First-principles data

According to PET-MAD, harmonic (on a structure that the potential relaxed and DFT didn't), LaN (space group Fm-3m) has a MLIP ratio of the top to the bottom of the first phonon gap (1 if gapless) of 1, a vibrational zero-point energy calculated with a machine learning force field of 38.1 meV atom⁻¹, a MLIP vibrational entropy S_vib at 298 K of 60.0 J/(mol K) and a lattice specific heat C_v at 298 K (harmonic phonons, ML potential) of 45.2 J/(mol K). In experiments on LaN (cubic, Fm-3m), the standard entropy is 60.5 J/(mol K) (298 K). According to a learned potential, harmonic, on a structure that the potential relaxed and DFT didn't, La3Ga (space group Pm-3m) has a MLIP ratio of the top to the bottom of the first phonon gap (1 if gapless) of 1, a vibrational zero-point energy calculated with a machine learning force field of 13.5 meV atom⁻¹ and a MLIP vibrational entropy S_vib at 298 K of 214.4 J/(mol K). At the a learned potential, harmonic, on a structure that the potential relaxed and DFT didn't level, GaAsH2Br2 (space group C2221) shows a MLIP ratio of the top to the bottom of the first phonon gap (1 if gapless) of 1.59, a vibrational zero-point energy calculated with a machine learning force field of 87.6 meV atom⁻¹ and a MLIP vibrational entropy S_vib at 298 K of 201.6 J/(mol K). At the PET-MAD, harmonic (on a structure that the potential relaxed and DFT didn't) level, Y2SnSe5 (space group Pbam) shows a MLIP ratio of the top to the bottom of the first phonon gap (1 if gapless) of 1, a vibrational zero-point energy calculated with a machine learning force field of 24.7 meV atom⁻¹, a MLIP vibrational entropy S_vib at 298 K of 306.4 J/(mol K) and a lattice specific heat C_v at 298 K (harmonic phonons, ML potential) of 192.0 J/(mol K).